We ran DFT (PBEsol) on tetragonal AlInSe2 in I4/mcm, tetragonal and found that its unit cell volume is 381.3 Å³, its number of atoms in the cell is 16 and its volume per atom is 23.83 Å³.